Computed values

MnTiMoCo in #99 by GGA-PBEsol (remark: another spin order may be lower) -> magnetic moment per formula unit 2.52 μB